- chalcopyrite BeGeAs₂, As-on-Ge antisite defect, defect formation energy minimized over growth conditions: r2SCAN with HSE06 band edges formation energy with Fermi level in mid gap 0.84 eV
- MgPt₂In₂ [Pmmn, #59]: r2SCAN unscreened plasma energy of free electrons 6.52 eV, least unscreened plasma energy over polarisations 5.67 eV, lowest plasmon 12.70 eV, plasmonic quality −ε1/ε2 at 633 nm 1.2, sunlight absorbed by an opaque piece 28 %, daylight through a 10 nm film 44 %
- C₇H₆N₂ [P2₁, #4]: rVV10 mean electron effective mass 2.85 electron masses
- CoSn-type NiIn: r2SCAN bulk modulus 118 GPa
- HgCd₂Ga₂As₂Se₂S [Imm2, #44]: r2SCAN density 5.87 g/cm³, cohesive energy 2.72 eV/atom
- Be₂CdZn₂S₅ [R3m, #160], (112̄0) in-plane biaxial strain of +1%: HSE06 calculated band gap 3.10 eV
- ZnMn₁₀N₈ [C2/m, #12]: r2SCAN largest spin moment within a sphere 3.32 μB
- Li₅NBr₂ [Immm, #71]: PBEsol lowest optical phonon at the zone centre (negative if imaginary) 80.56 cm⁻¹, mean electronic relative permittivity 3.838, long-wavelength refractive index (mean over directions) 1.959
- AuIn₂S₃Cl [R3̄m, #166]: HSE06 calculated least direct gap 1.04 eV, calculated band gap with spin-orbit coupling 0.97 eV, calculated least direct gap with spin-orbit coupling 0.97 eV
- ferroelectric orthorhombic hafnium oxide, O vacancy defect: HSE06 transition level above valence band (+2/+1) 3.73 eV, transition level below conduction band (+2/+1) 2.36 eV, transition level above valence band (+1/0) 3.88 eV, transition level below conduction band (+1/0) 2.21 eV, transition level above valence band (0/-1) 5.33 eV, transition level below conduction band (0/-1) 0.75 eV
- Nb2PS10 [P21212], (001) surface, ending in S over 2 S, from the bulk band edges: r2SCAN+rVV10 surface electron affinity 3.73 eV
- (001)-oriented Zr₆O₂N surface [Pnnm, #58], outermost layer Zr₂O, subsurface Zr₂N: r2SCAN tensile surface stress averaged over directions 1.5 N/m